First-principles data

Within r²SCAN, YbPd$_3$B (ytterbium palladium boride) [Pm$\bar{3}$m] is found to have an avg. Bader charge (Yb) of 1.53 e, an avg. Bader charge (Pd) of -0.51 e and an avg. Bader charge (B) of -0.01 e.
calcium telluride (CaTe) [Pm$\bar{3}$m] was studied in r²SCAN+rVV10, where its 5s-projected electron count per Te site in the occupied bands equals 1.9, its DOS-weighted average of E − E$_{VBM}$ over occupied Te 5s states equals -11.22 eV, its 5p-projected electron count per Te site in the occupied bands equals 5.3 and its DOS-weighted average of E − E$_{VBM}$ over occupied Te 5p states equals -2.82 eV.
Within PET-OMat-S (machine-learned potential), Zn2PdNi [P4/mmm] is found to have a softest optical mode frequency at q = 0 (negative if unstable) of 109.9 cm^-1.
Co$_2$Zn$_2$Ge (cobalt zinc germanide) [P$\bar{3}$m1] was studied in r²SCAN, where its NN Co–Ge separation equals 2.36 Å and its NN Co–Zn separation equals 2.49 Å.